Computed values

Crystal & Symmetry & Theory & Result \\
\hline
MoCaF$_6$ & #148 & r²SCAN+U & energy above hull (E$_{hull}$) 0.0 meV/atom; crystallographic density D$_x$ 3.18 g/cm^3 \\
SrBrCl & P21/m & r²SCAN+rVV10 & energy above hull (E$_{hull}$) 62 meV/atom; E$_{coh}$ per atom 4.23 eV/atom; crystallographic density D$_x$ 3.52 g/cm^3 \\